Calculated properties

| formula | space group | method | result |
|---|---|---|---|
| Fe4MnPdPt2Ni8 | Fmm2 | PET-OMat-S (machine-learned potential) | unit cell volume (Z = 4) 781.7 Å³ |
| Co2 Ni1 Ru1 Si8 | C2/m, no. 12 | SevenNet-0 (machine-learned potential) | cell volume V 325.3 Å³; number of atoms in the cell 24 |
| Co1 Ir1 | R3̄m, no. 166 | DFT-PBE | unit cell volume (hexagonal axes, Z = 3) 77.58 Å³ |
| CdSiN2 | R3m | MACE-MPA-0 (machine-learned potential) | unit cell volume (hexagonal axes, Z = 3) 150.9 Å³; volume per atom 12.57 Å³ |
| As2 Hg1 | C2/m, no. 12 | r2SCAN+rVV10 | conventional cell volume 288.7 Å³; number of atoms in the cell 12 |
| Cd1 S5 Sr4 | I4/mmm, no. 139 | DFT-HSE06 | conventional cell volume (20 atoms) 522.8 Å³; volume per atom 26.14 Å³ |
| Sr4CaCdP2Bi2 | P4/mmm | SevenNet-l3i5 (machine-learned potential) | unit cell volume 349.4 Å³; number of formula units Z 1; volume per atom 34.94 Å³ |
| N4 W1 Zr2 | P2₁, no. 4 | DFT-r2SCAN | volume of the unit cell 514.1 Å³; number of atoms in the cell 42 |
| Al2 As3 Ga2 N1 | Cm, no. 8 | HSE12s | unit cell volume 304.6 Å³; number of formula units Z 2 |
| Cl6 Cs1 K1 Nb1 | P3̄1c, no. 163 | r2SCAN+rVV10 | volume of the conventional unit cell 628.7 Å³; number of atoms in the cell 18 |
| Zr2GeSiO8 | Cmm2 | DFT-PBEsol | unit cell volume 254.5 Å³; number of formula units Z 2 |
| CoAl6 | Cmcm | DFT-PBEsol | conventional cell volume 413.0 Å³; number of atoms in the cell 28 |
| Ag1 Al1 S2 | R3̄m, no. 166 | DFT-HSE06 | cell volume V (hexagonal axes, 12 atoms) 236.6 Å³ |
| Au2 Gd1 Mg1 | Fm3̄m, no. 225 | DFT-r2SCAN | unit cell volume (16 atoms) 335.5 Å³ |
| C5 Fe1 O5 | C2/c, no. 15 | HSE06+D3 | cell volume V (Z = 4) 700.0 Å³ |
| Cl6 K1 Pb2 Tl1 | R3, no. 146 | DFT-r2SCAN | cell volume (hexagonal axes, Z = 3) 1004 Å³ |
| Mo1 S8 W3 | Imm2, no. 44 | PET-MAD-S 1.6+D3(BJ) (machine-learned potential) | volume of the unit cell 430.0 Å³; number of formula units Z 2 |
| Al2 S2 Se1 | Cc, no. 9 | r2SCAN+SOC | cell volume 466.0 Å³; number of atoms in the cell 20 |
| Ba1 Se3 | Cmcm, no. 63 | r2SCAN+D4 | cell volume V 536.6 Å³; number of atoms in the cell 16; volume per atom 33.54 Å³ |
| Pt1 Sn1 Y1 | F4̄3m, no. 216 | DFT-PBEsol | unit cell volume 283.1 Å³; number of atoms in the cell 12 |
| YSc2Hf3N6 | C2/m | DFT-r2SCAN | unit cell volume (24 atoms) 287.3 Å³ |
| SrMoO4 | Cmcm | DFT-PBEsol | cell volume V (24 atoms) 391.3 Å³ |
| chalcopyrite CuBSe₂ | - | DFT-r2SCAN | cell volume V 270.5 Å³; number of atoms in the cell 16 |
| distorted trirutile CrTa₂O₆ | - | r2SCAN+U | volume of the conventional unit cell (18 atoms) 209.2 Å³; volume per atom 11.62 Å³ |
| GeSc2Se2Te2 | R3m | rVV10 | unit cell volume (hexagonal axes, 21 atoms) 571.2 Å³ |
| Ba2CrNbO6 | R-3m | DFT-r2SCAN | unit-cell volume (hexagonal axes) 827.4 Å³; number of formula units Z 6 |
| Cd1 Hg3 Se1 Te3 | Amm2, no. 38 | Stillinger-Weber (force field) | unit cell volume (16 atoms) 515.4 Å³ |
| Pt4Cu | I4/m | DFT-PBEsol | cell volume V 143.8 Å³; number of formula units Z 2 |
| Li2Pd3O4 | Immm | DFT-PBEsol | unit cell volume (18 atoms) 196.7 Å³; volume per atom 10.93 Å³ |
| ZrRu2Ge | Fm-3m | DFT-PBEsol | conventional cell volume (16 atoms) 239.8 Å³ |
| Hf3 N1 Nb1 | Pm3̄m, no. 221 | PET-OMat-S (machine-learned potential) | volume of the conventional unit cell 88.23 Å³; number of formula units Z 1; volume per atom 17.65 Å³ |
| C3 Ge1 Si3 Sn1 | Cm, no. 8 | DFT-r2SCAN | unit cell volume (Z = 2) 227.4 Å³ |